Simulation summary

Formula & Space group & Theory & Result \\
\hline
Zr$_{2}$NbCN$_{2}$ & Immm & GGA-PBEsol & unit cell volume 139.2 Å³; number of formula units Z 2 \\
PdSeS & P$\bar{3}$m1 & r2SCAN+rVV10 & unit cell volume 112.1 Å³; number of formula units Z 2 \\
NiCoPt$_{2}$O$_{6}$ & R3 & r2SCAN+U & unit cell volume (hexagonal axes, Z = 3) 321.0 Å³; volume per atom 10.70 Å³ \\
MgSn$_{2}$Bi$_{2}$ & Cmc2$_{1}$ & GGA-PBEsol & unit cell volume (20 atoms) 568.2 Å³ \\
C$_{2}$H$_{6}$N$_{2}$S & P$\bar{1}$ & r2SCAN+rVV10 & unit cell volume 421.5 Å³; number of atoms in the cell 44 \\
MoAl$_{5}$ & R$\bar{3}$c & r²SCAN & unit cell volume (hexagonal axes) 545.8 Å³; number of atoms in the cell 36; volume per atom 15.16 Å³ \\
HfGe2SiO8 & Pmmm & GGA-PBEsol & unit cell volume (Z = 1) 118.8 Å³ \\
SrAg & P4/mmm & GGA-PBEsol & unit cell volume (2 atoms) 56.83 Å³ \\
CuAuAgIn & I$\bar{4}$m2 & AM05 & unit cell volume (Z = 2) 131.4 Å³ \\
Ti2TaNbCo4Al4 & Cm & SevenNet-l3i5 (machine-learned potential) & unit cell volume (24 atoms) 335.6 Å³; volume per atom 13.98 Å³ \\
InRh$_{3}$Te$_{5}$ & P2/m & r²SCAN & unit cell volume (18 atoms) 423.7 Å³ \\
TiSi3O8 & Immm & MACE-MPA-0+D3(BJ) (machine-learned potential) & unit cell volume (24 atoms) 204.9 Å³; volume per atom 8.536 Å³ \\
PtAg$_{3}$ & Pm$\bar{3}$m & EAM (force field) & unit cell volume (4 atoms) 63.72 Å³ \\
Ag2RaGeS4 & I222 & GGA-PBEsol & unit cell volume 380.5 Å³; number of formula units Z 2 \\
WNb$_{5}$ & P2/m & MACE-MPA-0 (machine-learned potential) & unit cell volume (Z = 1) 107.1 Å³ \\
zinc-blende SnGe & - & GGA-PBEsol & unit cell volume 228.8 Å³; number of formula units Z 4 \\
TiGe$_{2}$ & I4/mmm & GGA-PBEsol & unit cell volume (Z = 2) 94.44 Å³ \\
LiYF4 & I41/a & PBE0 & unit cell volume 287.5 Å³; number of formula units Z 4 \\
La$_{3}$BiIn$_{4}$O$_{12}$ & Pm & GGA-PBEsol & unit cell volume 277.7 Å³; number of atoms in the cell 20 \\
Ga$_{2}$B$_{4}$As$_{3}$Sb$_{3}$ & P3m1 & GGA-PBEsol & unit cell volume (12 atoms) 224.6 Å³ \\
MnFeB & Pmma & r²SCAN & unit cell volume 172.4 Å³; number of formula units Z 6 \\
cubic cesium scandium ruthenium oxide Cs2ScRuO6 & Fm-3m, no. 225 & GGA-PBEsol & unit cell volume (Z = 4) 543.7 Å³; volume per atom 13.59 Å³ \\
SrPtGa$_{2}$Si & I4mm & GGA-PBEsol & unit cell volume (Z = 2) 194.1 Å³ \\
demicheleite-(Cl) (BiSCl) & - & r2SCAN+D4 & unit cell volume 312.3 Å³; number of formula units Z 4 \\
MgRh$_{2}$Ir & Cmmm & r²SCAN & unit cell volume 113.7 Å³; number of atoms in the cell 8 \\
La$_{2}$Zr$_{2}$O$_{7}$ pyrochlore & - & GGA-PBEsol & unit cell volume 1238 Å³; number of atoms in the cell 88 \\
Be$_{4}$SeS$_{3}$ & P$\bar{4}$3m & GGA-PBE & unit cell volume 121.5 Å³; number of formula units Z 1 \\
BaLu$_{2}$O$_{4}$ & Fd$\bar{3}$m & GGA-PBEsol & unit cell volume 921.5 Å³; number of formula units Z 8; volume per atom 16.46 Å³ \\
zinc-blende CdS & - & BLYP & unit cell volume (8 atoms) 220.8 Å³ \\
ordered TlIn$_{0.5}$Ga$_{0.5}$I$_{2}$ & P2/m & r2SCAN+rVV10 & unit cell volume 318.4 Å³; number of atoms in the cell 8 \\
W$_{3}$MoSi$_{2}$ & Fmm2 & GGA-PBEsol & unit cell volume 343.5 Å³; number of formula units Z 4; volume per atom 14.31 Å³ \\
NpTe & Pm-3m & GGA-PBEsol & unit cell volume (2 atoms) 50.05 Å³ \\